Computed values

compound	space group	method	result
B4La2PtRh4	Fmmm	r2SCAN	lightness in the CIE L*a*b* color space 75; CIELAB a* 2; CIELAB yellow-blue coordinate b* 8; CIE 1976 a,b chroma 8
GeNiTi	Pnma	r2SCAN	elastic stiffness C11 264 GPa; elastic stiffness C12 121 GPa; elastic stiffness C13 102 GPa; elastic stiffness C22 262 GPa; elastic stiffness C23 133 GPa; elastic stiffness C33 311 GPa